DFT results

K2ZnPo2 (space group No. 72)
functional: r²SCAN+rVV10
density-of-states mass of conduction electrons: 0.17 m₀
effective density of states at the conduction band edge at 300 K: 1.7e+18 cm⁻³
ΔE to next CB: 0.82 eV
effective hole mass: 1.6 m₀
hole DOS mass mdh: 2.0 m₀
effective density of states at the valence band edge at 300 K: 7.3e+19 cm⁻³

Y3CoAg (space group No. 2)
functional: r²SCAN
G: 16.1 GPa
E: 43.9 GPa
ν: 0.37
crystal density: 5.79 g cm⁻³
bulk modulus: 53.7 GPa
elastic anisotropy index Aᵁ: 2.2